Simulation summary

1. NpLiBr₆ (space group R-3): r2SCAN+U formation energy -1.35 eV/atom
2. film of rhombohedral CdCN₂(01-12) on orthorhombic Ta₃N₅(110): r2SCAN+rVV10 with HSE06 band edges band offset VBM(film) − VBM(substrate) -0.559 eV, band offset CBM(film) − CBM(substrate) 0.803 eV
3. FeCo2Ni9 (space group P4/mmm): r²SCAN magnetic moment per atom 1.14 μB/atom
4. MnFeCo2Al4 (space group R-3m): r²SCAN atomic volume 12.0 Å^3/atom
5. PtCaGe (101) (space group Pnma): r²SCAN vacuum work function 2.87 eV
6. wurtzite gallium(III) nitride (space group P6₃mc), Mg_{Ga}-Sn_{Ga} pair: r²SCAN complex binding energy for (Mg_{Ga}–Sn_{Ga})⁰ formed from Mg_{Ga}⁻¹ + Sn_{Ga}⁺¹ (positive if bound) 0.48 eV
7. Ge3Sb2O9 (space group P63/m), electrons: HSE06 + SOC 300 K Seebeck coefficient when doped to 1e+18 carriers per cubic centimeter -582 μV K⁻¹, 300 K Seebeck coefficient when doped to 1e+19 carriers per cubic centimeter -385 μV K⁻¹, 300 K Seebeck coefficient when doped to 1e+20 carriers per cubic centimeter -196 μV K⁻¹, 300 K Seebeck coefficient when doped to 1e+21 carriers per cubic centimeter -50 μV K⁻¹
8. amorphous Hf2Si2O5N2, Ge on Si's site, mean over sites: HSE (remark: this method missed its lab check in oxides; a learned potential made the glass) vertical CTL (-1 → 0) vs. VBM 1.60 eV, energy separation from the vertical -1 → 0 level up to the conduction band edge 2.83 eV, vertical CTL (-1 → -2) vs. VBM 4.17 eV, energy separation from the vertical -1 → -2 level up to the conduction band edge 0.29 eV, vertical CTL (-2 → -1) vs. VBM 1.39 eV, energy separation from the vertical -2 → -1 level up to the conduction band edge 2.95 eV
9. AlMg₄Sc₅ (space group P4/mmm): r²SCAN plasma frequency 3.18 eV, vF,rms 3.30 ×10⁵ m/s, figure of merit ρ0λ 18.0 ×10⁻¹⁶ Ω m², minimum plasma energy ħω_p 2.91 eV, largest principal plasma frequency 3.31 eV, product of bulk resistivity and mean free path (ρ0λ) along the optimal axis 16.0 ×10⁻¹⁶ Ω m²
10. Zn₃CdO₄ (space group P3m1), at 300 K: r²SCAN frequency at which the normalised accumulated lattice thermal conductivity for 100 nm crystallites reaches 50% 92 cm⁻¹, frequency at which the normalised accumulated lattice thermal conductivity for 100 nm crystallites reaches 90% 189 cm⁻¹
11. Be₂SrBaCl₈ (space group R-3): r2SCAN + SOC spin-orbit-induced spin splitting in the valence band 0.00 meV, valence-band spin-splitting coefficient α 0.00 eV Å, conduction-electron spin splitting 0.00 meV, CB spin-splitting coefficient α 0.00 eV Å
12. Zn₂IrY (space group Pnma): r²SCAN R(450 nm) 52 %, R(550 nm) 48 %, R(633 nm) 48 %, R(650 nm) 48 %
13. Cu2Si (space group P-62m): r²SCAN g(EF) 0.22 per eV per atom
14. Mn₅Ti₆Si (space group Pmmn): r²SCAN convex hull distance ΔE_hull 48 meV atom⁻¹, atomization energy per atom 4.30 eV/atom, theoretical density 5.95 g/cm3
15. Pd₅Co₄W (space group Cmmm), double counting: fixed, bands: r2scan, kelvin: 600: r2SCAN+DMFT at 600 K with a fixed double counting smaller of the magnetic-ion shares of the valence and conduction band edge states in DMFT, taken as 0 when no gap exists or a wide band sets it 0.00 %
16. In₉Rh₂Ba (space group P6/mmm): r²SCAN average atomic basin volume of barium from Bader analysis 31.5 Å^3, average atomic basin volume of rhodium from Bader analysis 20.6 Å^3, average atomic basin volume of indium from Bader analysis 24.8 Å^3
17. Sn₂BaSb₂ (space group I4/mmm): r2SCAN+rVV10 Ba 5d PDOS at EF (states/eV/Ba atom) 0.35, Sn 5s PDOS at EF (states/eV/Sn atom) 0.22, Sn 5p PDOS at EF (states/eV/Sn atom) 0.21, Sb 5s PDOS at EF (states/eV/Sb atom) 0.045, Sb 5p PDOS at EF (states/eV/Sb atom) 0.54
18. ScFeSr₂AsO₃ (space group P4/nmm): r²SCAN electron density-of-states effective mass 2.1 mₑ, effective density of states for electrons at T = 300 K 7.4e+19 per cm³, energy difference from the first conduction band to the next with the same spin 0.08 eV, hole effective mass mh* 1.0 mₑ, mdh* 1.4 mₑ, Nv at 300 K 4.4e+19 per cm³
19. Sn₂PbBaTe₄ (space group P2/m): r2SCAN+rVV10 atomic volume 35.3 Å^3/atom
20. cubic NbC(100) on cubic CdTe(110): r2SCAN+rVV10 (remark: this method failed a lab check: work of separation) W_sep 0.62 J/m^2
21. AlAuNiZr (space group P-3m1): r2SCAN+rVV10 density of states within about 0.4 eV of the Fermi energy 0.454 states/eV per atom
22. Lu6MgPt7 (space group R-3), interstitial He: MS2 (remark: in a cell of 14 atoms) binding energy for single-He insertion -2.22 eV, relaxation volume of one He interstitial 8.8 Å^3
23. TiTeF₈ (space group P2₁): r2SCAN+rVV10 E_hull (compound itself excluded from the hull) 8 meV atom⁻¹, atomization energy per atom 4.41 eV/atom
24. InSeO₃F (space group P-1): AM05 me* 0.78 mₑ